Formula; Symmetry; Functional; Remark; Result
CsK2; Fd-3m; GGA-PBEsol; -; net moment 0.00 μB per formula unit
Be1 P2 Sn1 Te2 Zn2; P-4m2, #115; r2SCAN+rVV10; -; total magnetic moment 0.00 μB/formula unit
As1 Ge1 Sb1 Sn2; P-3m1, #164; r²SCAN; -; total magnetic moment per formula unit 0.00 μB
Hf2 Sb3 Te1; Pnnm, #58; r2SCAN+rVV10; -; total magnetic moment 0.00 μB per formula unit
V3HC2O2; P-3m1, #164; GGA-PBE; -; net magnetic moment 0.00 μB per formula unit
BaSO4; Pnma; r²SCAN; -; net magnetic moment 0.00 μB/formula unit
YAl3O6; C2/m; r²SCAN; -; magnetic moment per formula unit 0.00 μB
Fe5 Mn1; Amm2, #38; r²SCAN; -; net moment 17.73 μB per formula unit
Fe1 Os1 Se6 Sr1; P-31m, #162; HSE; "not the ground state; doubtful: the cells may differ in a second way, such as a distortion that only some of them made, so their differences needn't come from the stated change"; net magnetic moment 3.74 μB per formula unit
Ge1 O5 Zn3; P6_3/mmc, #194; r²SCAN; -; net moment 0.00 μB/formula unit
YMn6Sn4Ge2; P6/mmm; GGA-PBE; other calculations of this phase find no net moment; total magnetic moment 12.69 μB per formula unit
O9 P3 Y1; Cc, #9; r2SCAN0; -; net magnetic moment 0.00 μB per formula unit
Ir1 Os1 Ta2; P4/mmm, #123; GGA-PBEsol; -; magnetic moment per formula unit 0.00 μB
clinopyroxene-type LiVO3; -; r2SCAN+rVV10; -; net magnetic moment 0.00 μB per formula unit
Ga2 Li1; Imma, #74; r²SCAN; -; magnetic moment 0.00 μB/formula unit
Cl4 Cr1 Cs2 I2 In1; I4/mmm, #139; r²SCAN; another spin order may be lower; total spin moment 3.0 μB per formula unit